Simulation summary

## beta-Si3N4 (P63/m)
PET-MAD-S 1.6 (machine-learned potential) results
unit-cell volume (Z = 2): 145.5 Å³
volume per atom: 10.39 Å³

## Rb2PtSi2 (P-3m1)
WC results
unit-cell volume (5 atoms): 199.6 Å³
volume per atom: 39.93 Å³